Computed values

Crystal, Symmetry, System, Functional, Result
Ca2AlNbO6, "I4/m, No. 87", on the lattice of Sr2AlNbO6, Hartree-Fock, lowest optical phonon at the zone centre (negative if imaginary) -97.61 cm⁻¹
Pt2Al3, I4/mmm, -, r²SCAN, lowest optical phonon at the zone centre (negative if imaginary) 80.23 cm⁻¹
TiCu2Al, "Fm-3m, No. 225", +2% biaxial strain in the (110) plane, r²SCAN, lowest optical phonon at the zone centre (negative if imaginary) 124.5 cm⁻¹
ordered Sc0.5Al0.5N, "I41/amd, No. 141", at 12 GPa, GGA-PBEsol, lowest optical phonon at the zone centre (negative if imaginary) 233.0 cm⁻¹; mean lattice thermal conductivity at 300 K 17.74 W/(m K); lattice thermal conductivity across the c axis at 300 K 16.65 W/(m K); mean lattice thermal conductivity at 300 K with a single isotope of each element 17.75 W/(m K)
Ba4As2HBr, "R-3m, No. 166", "+3% biaxial strain in the (0001) plane, other dimensions held", r²SCAN+D4, lowest optical phonon at the zone centre (negative if imaginary) 29.39 cm⁻¹; mean electronic relative permittivity 5.610; long-wavelength refractive index (mean over directions) 2.369
BaSr2O3, "Immm, No. 71", -, rigid-ion Morse (force field), lowest optical phonon at the zone centre (negative if imaginary) -95.19 cm⁻¹
TiAg3, "P63/mmc, No. 194", -, GGA-PBEsol, lowest optical phonon at the zone centre (negative if imaginary) 70.97 cm⁻¹
ordered Cu2Al0.5Ga0.5S3, "Cm, No. 8", -1.2% biaxial strain in the (001) plane, GGA-PBEsol, lowest optical phonon at the zone centre (negative if imaginary) 71.18 cm⁻¹